Computed values

With r2SCAN, we obtain for Li2SrNiH6 (C2/m) an rms deviation of strontium atoms from their equilibrium positions along one axis at 0 K of 5.0 pm and an rms deviation of strontium atoms from their equilibrium positions along one axis at 300 K of 13.0 pm. Calculations on shandite Co<sub>3</sub>InSnS<sub>2</sub> with r2SCAN yield an rms deviation of sulfur atoms from their equilibrium positions along one axis at 0 K of 4.5 pm, an rms deviation of sulfur atoms from their equilibrium positions along one axis at 300 K of 7.1 pm, an rms deviation of cobalt atoms from their equilibrium positions along one axis at 0 K of 4.0 pm, an rms deviation of cobalt atoms from their equilibrium positions along one axis at 300 K of 7.1 pm, an rms deviation of indium atoms from their equilibrium positions along one axis at 0 K of 3.8 pm and an rms deviation of indium atoms from their equilibrium positions along one axis at 300 K of 8.5 pm. Calculations on Rb<sub>4</sub>AuICl<sub>2</sub> (P2/m, monoclinic) with r2SCAN yield an rms deviation of gold atoms from their equilibrium positions along one axis at 0 K of 5.1 pm and an rms deviation of gold atoms from their equilibrium positions along one axis at 300 K of 20.1 pm.